Calculated properties

formula & symmetry & system & method & remark & result \\
\hline
CuMnF6 & R-3 & - & r2SCAN+U shifted to the HSE06 gap & - & refractive index for 589 nm light polarised normal to the c axis 1.87; RI at 589 nm (along c) 1.92 \\
cubic ordered Mg$_{0.75}$Hg$_{0.25}$Te & P$\bar{4}$3m & - & PBEsol+D3 & - & lowest q = 0 optical phonon frequency ν$_{opt}$ (minus sign if imaginary) 27.44 cm^-1 \\
trigonal HfNbMo$_2$N$_4$ & P3m1 & point defect $\mathrm{Ta_{Nb}}$, substituted fraction x = 1/4 & r2SCAN meta-GGA & - & lattice constant a 2.968 Å; unit-cell edge length c 11.07 Å; doped-site bond distance d$_{avg}$, averaged over the 6 nearest neighbours 2.190 Å; change in average atomic volume -0.055 % \\
orthorhombic MgRhGa$_2$ & Cmcm & - & r2SCAN meta-GGA & - & V/N 15.8 Å³/atom \\
hexagonal Ti$_3$Ni$_3$Ge$_2$Si & P$\bar{6}$2m & - & GGA-PBEsol & - & bulk modulus 180 GPa \\
Na4DySc3Te8 & R-3m & - & HSE06 hybrid DFT & 4f levels left out & calculated VBM–CBM gap 1.48 eV \\
triclinic KVHBP$_2$O$_9$ & P$\bar{1}$ & - & r2SCAN+U & - & elastic stiffness constant C$_{45}$ -2.9 GPa; elastic stiffness constant C$_{46}$ -4.9 GPa; elastic stiffness constant C$_{56}$ -7.6 GPa \\
tetragonal LaPd$_2$B$_2$C & I4/mmm & - & r2SCAN meta-GGA & - & mean Bader effective charge Q$_B$ of La 1.71 e; mean Bader effective charge Q$_B$ of Pd -0.40 e; mean Bader effective charge Q$_B$ of B 0.77 e; mean Bader effective charge Q$_B$ of C -2.45 e \\
rhombohedral Hf$_3$Ge$_3$N$_8$ & R$\bar{3}$m & (11$\bar{2}$0)-plane biaxial strain: +1.5% & r2SCAN meta-GGA & - & V/N 11.9 Å³/atom \\
Sc9ZrAl2 & P4/mmm & - & r2SCAN meta-GGA & - & bulk modulus 64 GPa \\
orthorhombic Mg$_3$TaRh$_4$ & Pmmm & - & r2SCAN meta-GGA & - & nearest-neighbour bond length d(Ta–Rh) 2.58 Å; nearest-neighbour bond length d(Mg–Rh) 2.63 Å \\
tetragonal Y$_2$MgFe$_2$ & P4/mbm & - & r2SCAN meta-GGA & - & d$_{NN}$(Fe–Fe) 2.36 Å; nearest-neighbour bond length d(Y–Fe) 2.95 Å; nearest-neighbour bond length d(Mg–Fe) 2.99 Å \\